Computed values

## Cs3Cu2I5 (cesium copper iodide) (Pnma, no. 62)
r²SCAN0 results
volume of the conventional unit cell: 1743 Å³
number of formula units Z: 4

## KO9OsSr2Ti2 (P-3m1, no. 164)
r²SCAN+U results
volume of the conventional unit cell (15 atoms): 180.2 Å³

## SnPbO2 (tin lead oxide) (P4mm, no. 99)
LDA results
volume of the conventional unit cell (4 atoms): 72.06 Å³
volume per atom: 18.01 Å³

## calcite-type GaBO3 (R-3c)
HSE06 results
volume of the conventional unit cell (hexagonal axes, 30 atoms): 257.4 Å³

## Cs2ZnH4 (cesium zinc hydride) (I4/mmm, no. 139)
TPSS results
volume of the conventional unit cell: 262.2 Å³
number of atoms in the cell: 14
volume per atom: 18.73 Å³

## intermetallic Y8PdCu2 (C2/m, no. 12)
r²SCAN results
volume of the conventional unit cell (22 atoms): 577.9 Å³

## AgBr3 (silver bromide) (R-3m, no. 166)
GFN1-xTB (tight binding) results
volume of the conventional unit cell (hexagonal axes, Z = 3): 377.9 Å³

## CHf2N3Nb2 (Cmmm, no. 65)
MACE-MPA-0 (machine-learned potential) results
volume of the conventional unit cell (16 atoms): 183.7 Å³

## NaGeTaO5 (C2/c)
PBEsol results
volume of the conventional unit cell (Z = 4): 413.6 Å³

## Ba3CaTa2O9 (barium calcium tantalum oxide) (P-3m1, no. 164)
PBEsol results
volume of the conventional unit cell (Z = 1): 216.9 Å³
volume per atom: 14.46 Å³

## Ti3VC3N (R3m)
PET-OMat-S (machine-learned potential) results
volume of the conventional unit cell (hexagonal axes, 24 atoms): 233.7 Å³
volume per atom: 9.738 Å³

## VSn2Se6 (P-3m1)
PBE+D3(BJ) results
volume of the conventional unit cell: 210.0 Å³
number of atoms in the cell: 9
volume per atom: 23.33 Å³

## CaNi2O2 (P-3m1)
r²SCAN results
volume of the conventional unit cell (Z = 1): 58.10 Å³
volume per atom: 11.62 Å³

## Cu5SnGe (P4/mmm)
PBEsol results
volume of the conventional unit cell (Z = 1): 99.21 Å³
volume per atom: 14.17 Å³

## intermetallic LiAg7 (Fm-3m, no. 225)
PBE+rVV10L results
volume of the conventional unit cell: 547.3 Å³
number of atoms in the cell: 32

## SrAg3Ga (I4mm)
PBEsol+U results
volume of the conventional unit cell: 219.8 Å³
number of formula units Z: 2

## perovskite YTiO3 (Pnma)
revPBE results
volume of the conventional unit cell: 238.0 Å³
number of atoms in the cell: 20

## K2NaCr8O17 (potassium sodium chromium oxide) (Cm, no. 8)
PBE+U results
volume of the conventional unit cell: 701.1 Å³
number of formula units Z: 2

## intermetallic Hf5Nb (Cm, no. 8)
PBE results
volume of the conventional unit cell: 262.2 Å³
number of formula units Z: 2

## Gd2O2Te (I4/mmm, no. 139)
r²SCAN+rVV10 results
volume of the conventional unit cell: 195.2 Å³
number of atoms in the cell: 10
volume per atom: 19.52 Å³

## ordered In0.5Ga0.5As (Imma, no. 74)
PET-OMat-S (machine-learned potential) results
volume of the conventional unit cell: 694.7 Å³
number of atoms in the cell: 32

## Zn3Ge (I4/mmm)
AM05 results
volume of the conventional unit cell (8 atoms): 119.8 Å³
volume per atom: 14.97 Å³

## Mg2Ni2Si3 (magnesium nickel silicide) (C2/m, no. 12)
r²SCAN results
volume of the conventional unit cell: 194.2 Å³
number of atoms in the cell: 14
volume per atom: 13.87 Å³

## MnNi2Zn (I4/mmm)
PET-OMat-S (machine-learned potential) results
volume of the conventional unit cell (8 atoms): 95.62 Å³